Computed values

r²SCAN shifted to the HSE06 gap predicts that monazite-type europium phosphate has an onset of direct absorption at 1 per μm of 2.92 eV, a computed onset above band gap of 0.03 eV, an onset of direct absorption at 10 per μm of 3.00 eV, a direct absorption at 589 nm of 0.00 per μm and an efficiency of an ideal solar cell 0.5 μm thick by direct absorption of 5.6 %.
r²SCAN with HSE06 band edges gives the N$_\text{i}$ defect in chalcopyrite BeGeN$_{2}$ a zero phonon line (electron capture at charge +1) of 2.32 eV, a relaxation energy (electron capture at charge +1) of 1.03 eV, an emission peak if radiative (electron capture at charge +1) of 1.29 eV and an emission width at 300 K (electron capture at charge +1) of 0.70 eV.
HSE predicts that the Ti$_\text{Ge}$ defect in alpha-quartz germanium dioxide (P3$_{1}$21) (remark: shallow levels aren't counted) has a highest stable charge of 1 e and a lowest stable charge of 0 e.
mBJ gives MgHg$_{2}$O$_{3}$ (magnesium mercury oxide) (Pmm2) a computed smallest direct gap of 0.882 eV.
WC gives PbCd$_{2}$STe$_{2}$ (P3m1) a computed smallest direct gap of 0.999 eV.
GGA-PBEsol predicts that the Ga$_\text{Al}^{×}$ defect (site 1 of 2) in ordered Ga$_{0.75}$Al$_{0.25}$As$_{0.125}$Sb$_{0.875}$ (P3m1) (48-atom cell, from the pure elements) has a formation energy of 0.01 eV.
HSE predicts that the Vac$_\text{S}$ defect in ZrSnS$_{3}$ (zirconium tin sulfide) (Pnma) (site 4c at 0.27 0.25 0.22) (remark: further charges may be stable) has a transition level above valence band (+2/+1) of 0.95 eV, a transition level below conduction band (+2/+1) of 0.58 eV, a transition level above valence band (+1/0) of 1.08 eV and a transition level below conduction band (+1/0) of 0.44 eV.
LDA predicts that C$_{3}$Si (Pmma) has a volume of 7.8 Å³/atom.
HSE gives the Ca-Mg-Zn-Al compound CaMgZn$_{2}$Al (I$\bar{4}$m2) (+1.5% biaxial strain in the (001) plane) a computed band gap of 0.00 eV.
r²SCAN predicts that the Vac$_\text{Ti}^{×}$ defect in Ba$_{3}$Ti$_{2}$O$_{7}$ (barium titanium oxide) (Fmm2) (Ti-rich) has a formation energy of 13.35 eV.
r²SCAN predicts that chalcopyrite silver gallium sulfide (-0.75% uniaxial strain along [001]) has an energy relative to the unstrained cell of 0.120 meV/atom and a uniaxial stress, positive in tension of -0.243 GPa.
HSE06+D3(BJ) predicts that GdHBr$_{2}$ (P6$_{3}$/mmc) has a lowest optical phonon at the zone centre (negative if imaginary) of 21.36 cm⁻¹.